Computed values

Task: estimate the PET-OMat-S (machine-learned potential) result for La$_2$Rh$_2$Sb [Immm, no. 71].
Answer: unit-cell volume (10 atoms) 235.8 Å³

Task: estimate the r2SCAN result for FeIr$_3$ [P6$_3$/mmc, no. 194] (remark: not the ground state).
Answer: unit-cell volume 110.2 Å³ and number of atoms in the cell 8

Q: What does PBE0 give for ThHf$_2$O$_6$ [P$\bar{3}$1m, no. 162]?
A: The unit-cell volume is 126.8 Å³, the number of formula units Z is 1 and the volume per atom is 14.09 Å³.

Q: What does r2SCAN+D4 give for (P$_3$N$_3$Cl$_6$)(Cl$_2$) [P1, no. 1]?
A: The unit-cell volume is 349.6 Å³, the number of formula units Z is 1 and the volume per atom is 24.97 Å³.

Task: estimate the r2SCAN+rVV10 result for InTaF$_6$ [R$\bar{3}$, no. 148].
Answer: unit-cell volume (hexagonal axes) 371.0 Å³, number of formula units Z 3 and volume per atom 15.46 Å³

Q: What does PET-MAD-S 1.6 (machine-learned potential) give for CuAu-I ordered InGaAs2 [P-4m2]?
A: The unit-cell volume is 102.3 Å³ and the number of formula units Z is 1.

Q: What does PBEsol give for AgPt$_3$AlGa [Pmc2$_1$, no. 26]?
A: The unit-cell volume (Z = 2) is 178.8 Å³.

Q: What does LDA give for zeta-Nb$_4$C$_3$?
A: The unit-cell volume (hexagonal axes) is 252.6 Å³ and the number of formula units Z is 3.

Q: What does r2SCAN give for HfZrTiN$_3$ [I4mm, no. 107]?
A: The unit-cell volume is 134.3 Å³ and the number of formula units Z is 2.

Q: What does PBE+U give for Y$_2$FeSbO$_7$ [Imma, no. 74]?
A: The unit-cell volume (Z = 4) is 549.6 Å³.

Task: estimate the optB88-vdW result for PbTiO3 [R3m].
Answer: unit-cell volume (hexagonal axes, Z = 3) 190.0 Å³ and volume per atom 12.67 Å³

Q: What does r2SCAN+D3 give for CoSn-type RhPb?
A: The unit-cell volume is 123.8 Å³ and the number of formula units Z is 3.

Q: What does MS2 give for Ti3Pt [Pm-3n]?
A: The unit-cell volume (8 atoms) is 125.8 Å³ and the volume per atom is 15.73 Å³.

Q: What does LDA give for RbIF$_2$ [C2/m, no. 12]?
A: The unit-cell volume (8 atoms) is 187.5 Å³.

Task: estimate the PBE result for ScYAl2O6 [P-3m1].
Answer: unit-cell volume 113.0 Å³, number of atoms in the cell 10 and volume per atom 11.30 Å³

Q: What does r2SCAN give for LiBa$_3$SbO$_6$ [R$\bar{3}$c, no. 167]?
A: The unit-cell volume (hexagonal axes) is 1065 Å³ and the number of atoms in the cell is 66.